Computed values

Task: estimate the r2SCAN with HSE06's shift result for amorphous Si62B38 oxynitride with 30% N (remark: a learned potential made the glass).
Answer: calculated Tauc gap energy ET 5.693 eV and real part of the refractive index at 633 nm 1.616

Q: What does r2SCAN with HSE06's shift give for a-SiO2-B2O3-TiO2 (22 mol% B2O3 and 18.3 mol% TiO2, balance SiO2) (remark: a learned potential made the glass)?
A: The calculated Tauc gap energy ET is 4.825 eV and the real part of the refractive index at 633 nm is 1.560.

Task: estimate the r2SCAN with HSE06's shift result for a-Hf0.53Ti0.47O2 (remark: a learned potential made the glass).
Answer: calculated Tauc gap energy ET 4.274 eV and real part of the refractive index at 633 nm 2.238

Q: What does r2SCAN with HSE06's shift give for a-Al2O3-MgO-SiO2-CaO (29 mol% MgO, 24.8 mol% SiO2 and 8.3 mol% CaO, balance Al2O3) (remark: a learned potential made the glass)?
A: The calculated Tauc gap energy ET is 5.644 eV and the real part of the refractive index at 633 nm is 1.640.

Q: What does r2SCAN with HSE06's shift give for amorphous Ge27Ag18Te30Se25 (remark: a learned potential made the glass; this method failed a lab check: Tauc gap, between like materials)?
A: The calculated Tauc gap energy ET is 0.402 eV.

Task: estimate the r2SCAN with HSE06's shift result for amorphous Al59Nb41 oxide (remark: a learned potential made the glass).
Answer: calculated Tauc gap energy ET 4.345 eV and real part of the refractive index at 633 nm 1.940

Q: What does r2SCAN with HSE06's shift give for amorphous Sb30As18Ge7Se45 (remark: a learned potential made the glass; this method failed a lab check: Tauc gap, between like materials)?
A: The calculated Tauc gap energy ET is 1.052 eV.

Task: estimate the r2SCAN with HSE06's shift result for a-Zr0.61Ti0.39O2 (remark: a learned potential made the glass).
Answer: calculated Tauc gap energy ET 4.299 eV and real part of the refractive index at 633 nm 2.279

Q: What does r2SCAN with HSE06's shift give for a-Y2O3-ZnO-SiO2 (32.1 mol% SiO2 and 23.5 mol% Y2O3, balance ZnO) (remark: a learned potential made the glass)?
A: The calculated Tauc gap energy ET is 4.402 eV and the real part of the refractive index at 633 nm is 1.836.

Task: estimate the r2SCAN with HSE06's shift result for amorphous SrO-doped SiO2 (5 mol% SrO) (remark: a learned potential made the glass).
Answer: calculated Tauc gap energy ET 7.348 eV and real part of the refractive index at 633 nm 1.480

Task: estimate the r2SCAN with HSE06's shift result for a-Ta2O5-TeO2 (37 mol% Ta2O5, balance TeO2) (remark: a learned potential made the glass).
Answer: calculated Tauc gap energy ET 4.075 eV and real part of the refractive index at 633 nm 2.088

Task: estimate the r2SCAN with HSE06's shift result for amorphous Al54Mg46 oxynitride with 29% N (remark: a learned potential made the glass).
Answer: calculated Tauc gap energy ET 3.665 eV and real part of the refractive index at 633 nm 1.805

Q: What does r2SCAN with HSE06's shift give for a-Hf0.74Si0.26O2 (remark: a learned potential made the glass)?
A: The calculated Tauc gap energy ET is 5.72 eV and the real part of the refractive index at 633 nm is 1.929.

Task: estimate the r2SCAN with HSE06's shift result for a-Se42As26Sb18Ge14 (remark: a learned potential made the glass; this method failed a lab check: Tauc gap, between like materials).
Answer: calculated Tauc gap energy ET 0.951 eV

Task: estimate the r2SCAN with HSE06's shift result for amorphous Al71Si29 oxynitride with 17% N (remark: a learned potential made the glass).
Answer: calculated Tauc gap energy ET 5.387 eV and real part of the refractive index at 633 nm 1.718